Compound & Symmetry & System & Theory & Optical dielectric constant (AMSET input) \\
\hline
Ga$_{2}$InAsTe$_{3}$ & Cm & temperature: 300, bands: hse06, carriers: holes, doping: 19 & perturbation theory (r2SCAN) & 10.5 \\